At the r2SCAN meta-GGA level, Lu4HfO8 in No. 63 shows a unit cell volume (Z = 4) of 797.2 Å³ and a volume per atom of 15.33 Å³.